Cu8O7 [#8] | r2SCAN | elastic constant (C44): 5.8 GPa | elastic constant (C55): 49.9 GPa | elastic constant (C66): 7.7 GPa | elastic constant (C15): -39.6 GPa | elastic constant (C25): -16.8 GPa | elastic constant (C35): 11.6 GPa
LiPN2 [I-42d] | r2SCAN | highest polar longitudinal frequency: 1181 cm-1
La7NdBi7IO32 [#1] | r2SCAN | density: 7.51 g/cm³ | energy above competing phases: 46 meV/atom
BaSr(CO3)2 [C2/c], holes | HSE06+SOC | Seebeck coefficient at 300 K (doping 1e+18 per cm³): 673 μV/K | Seebeck coefficient at 300 K (doping 1e+19 per cm³): 475 μV/K | Seebeck coefficient at 300 K (doping 1e+20 per cm³): 280 μV/K | Seebeck coefficient at 300 K (doping 1e+21 per cm³): 103 μV/K
Ta5Ru [#123] | r2SCAN | plasma frequency: 5.97 eV | rms Fermi velocity: 5.77 ×10⁵ m/s | resistivity times mean free path: 8.55 ×10⁻¹⁶ Ω m² | lowest plasma frequency: 4.02 eV | highest plasma frequency: 6.74 eV | resistivity times mean free path along best axis: 6.58 ×10⁻¹⁶ Ω m²
AgCu2SnSe4 [#121] | r2SCAN | density of states within about 0.2 eV of the Fermi level: 0.574 states/eV per atom
KAlAs2O7 [#2] | r2SCAN | elastic constant (C24): 19.3 GPa | elastic constant (C25): -3.5 GPa | elastic constant (C26): -20.9 GPa | elastic constant (C34): 14.6 GPa | elastic constant (C35): -15.4 GPa | elastic constant (C36): -11.1 GPa
MnFeTi2O6 [#1] | HSE06 | calculated band gap: 2.64 eV
RhV2Te6 [C2/m] | r²SCAN+rVV10 | layer spacing in the crystal: 6.40 Å | shortest contact between layers: 3.62 Å
beta-Li3TaO4 [C2/c] | r2SCAN | density: 5.93 g/cm³ | energy above competing phases: -26 meV/atom | cohesive energy: 5.72 eV/atom
UScPo3 [#63] | r²SCAN+rVV10 | resistivity times mean free path along worst axis: 500 ×10⁻¹⁶ Ω m² | spin polarisation of current: 81 %
spinel Ni2GeO4, -2% biaxial strain in the (001) plane | PBEsol+DMFT | largest lasting moment of a d shell in the paramagnet: 1.868 μB | largest instantaneous moment of a d shell: 1.903 μB